DFT results

orthorhombic Ti2GeSi [Amm2, #38]
functional: SCAN
volume of the conventional unit cell: 137.6 Å³
number of formula units Z: 2

rhombohedral BaPbScNbO6 [R3, #146]
functional: r²SCAN
unit cell volume (hexagonal axes, Z = 3): 415.3 Å³

trigonal NbWSiC3 [P3m1, #156]
functional: PBEsol
cell volume V (6 atoms): 73.47 Å³
volume per atom: 12.24 Å³

rhombohedral CaZnSeTe [R3m, #160]
functional: WC
unit-cell volume (hexagonal axes): 367.4 Å³
number of atoms in the cell: 12

chalcopyrite CuGaSe2 [I-42d]
functional: PET-MAD-S 1.6 (machine-learned potential)
volume of the unit cell: 350.1 Å³
number of atoms in the cell: 16

cubic NiPtGe [F-43m, #216]
functional: r²SCAN
volume of the conventional unit cell (Z = 4): 179.9 Å³

tetragonal KNa2AsO4 [I-42m, #121]
functional: PBEsol
unit-cell volume (16 atoms): 241.4 Å³

Ca2Sr2SiGe [P-4m2]
functional: vdW-DF-C09
unit cell volume (6 atoms): 197.1 Å³

monoclinic MnCo2Nb2O8 [C2/c, #15]
functional: PBE+U
volume of the unit cell (52 atoms): 618.3 Å³

orthorhombic PtPd4AgAu3 [Imm2, #44]
functional: PBEsol
unit-cell volume: 280.1 Å³
number of formula units Z: 2

ramsdellite titania [Pnma, #62]
functional: r²SCAN+rVV10
cell volume (Z = 4): 133.2 Å³

rhombohedral Zr3N2 [R-3m, #166]
functional: r²SCAN+SOC
cell volume V (hexagonal axes): 218.3 Å³
number of atoms in the cell: 15